HSE06+D3 run on ThNBr (P4/nmm) finished: unit cell volume = 120.9 Å³, number of atoms in the cell = 6, volume per atom = 20.15 Å³
SG4 run on ordered Sr2Cd0.5Hg0.5As2 (Cm) finished: volume of the unit cell = 559.7 Å³, number of atoms in the cell = 20, volume per atom = 27.98 Å³
r2SCAN run on Mo3Ru2Cu (P4/mmm) finished: unit cell volume (Z = 1) = 85.75 Å³
vdW-DF3-opt1 run on IrTi4Al5 (P4/mmm) finished: unit cell volume = 154.8 Å³, number of atoms in the cell = 10
r2SCAN+rVV10 run on C8H13NO3S (P21) finished: conventional cell volume (52 atoms) = 427.4 Å³
PBEsol run on Au9Zn2 (C2/m) finished: unit cell volume (Z = 2) = 362.8 Å³
MACE-MPA-0 (machine-learned potential) run on CoNiGeSi (Pmc21) finished: volume of the conventional unit cell (8 atoms) = 101.0 Å³
r2SCAN run on SrLaPS (R3m) finished: unit cell volume (hexagonal axes) = 337.2 Å³, number of formula units Z = 3
r2SCAN run on YMg9Zn2 (I41/amd) finished: unit cell volume (48 atoms) = 1045 Å³, volume per atom = 21.78 Å³
PBEsol run on MgHfPt4Zn2 (P4/mmm) finished: unit cell volume (Z = 1) = 122.8 Å³, volume per atom = 15.35 Å³
r2SCAN run on KNaMg2H3F3 (R32) finished: cell volume (hexagonal axes, Z = 3) = 363.3 Å³, volume per atom = 12.11 Å³
r2SCAN+rVV10 run on Pb4SSe3 (Pmm2) finished: unit cell volume = 227.4 Å³, number of formula units Z = 1